Computed values

Formula & Symmetry & Case & Method & Result \\
\hline
Ag$_{3}$SbSe$_{4}$ & Pmn2$_{1}$, orthorhombic & (120) surface & r2SCAN+rVV10 & E$_{surf}$ 0.31 J/m2 \\
Fe4Ir2GaGe & P-4m2 & - & DFT-r2SCAN & volume per atom 12.9 A^3/atom \\
ordered MgSe$_{0.8}$S$_{0.2}$ & Immm, orthorhombic & (010) surface, terminated by Mg$_{5}$Se$_{4}$S over Mg$_{5}$Se$_{4}$S & DFT-r2SCAN & E$_{surf}$ 0.41 J/m2 \\
AcAgCr$_{2}$O$_{8}$ & P$\bar{3}$m1, trigonal & - & DFT-r2SCAN & energy above the ground-state hull 14 meV atom⁻¹; cohesive energy of the solid 5.11 eV/atom; ρ$_{calc}$ 4.76 g/cm^3; formation energy with SOC -2.104 eV/atom \\